{"compound": "cubic ZnS(110)/cubic CaTe(100) stack", "method": "r2SCAN+rVV10 with HSE06 band edges", "valence band offset E_v(ZnS) − E_v(CaTe) [eV]": -1.41, "conduction band offset E_c(ZnS) − E_c(CaTe) [eV]": -0.03}
{"compound": "tetragonal Ba2HfS4(001)/layered antiperovskite Na4OI2(001) stack", "method": "r2SCAN+rVV10 with HSE06 band edges", "valence band offset E_v(Ba2HfS4) − E_v(Na4OI2) [eV]": 0.20, "conduction band offset E_c(Ba2HfS4) − E_c(Na4OI2) [eV]": -1.90}